{"compound": "orthorhombic NaClO₄", "method": "r²SCAN", "pressure coefficient of the band gap dE_g/dP [meV/GPa]": 109, "calculated slope of Eg versus the natural logarithm of volume [eV]": -2.82, "calculated volume deformation potential of the minimum direct band gap [eV]": -3.63, "B [GPa]": 25.9}
{"compound": "MoIrCo6", "space_group": "P4/mmm", "method": "GGA-PBEsol", "cell length a [Å]": 3.550, "lattice constant c [Å]": 7.087, "volumetric mass density [g cm⁻³]": 11.93, "⟨dNN⟩ [Å]": 2.505}